DFT results

r2SCAN+rVV10 gives the (10-14) surface of MgFe(CO3)2 in R-3 a surface semilocal electron affinity of 3.26 eV and a surface semilocal ionisation energy of 4.45 eV.
r2SCAN predicts that a (0001) slab of Na2SiTeO6 in #146 has a surface semilocal electron affinity of 0.67 eV and a surface semilocal ionisation energy of 4.79 eV.
r2SCAN+rVV10 gives a (211) slab of YWB4 in #55 (remark: about 0.6 eV less on a face of like energy) a surface semilocal electron affinity of 4.07 eV.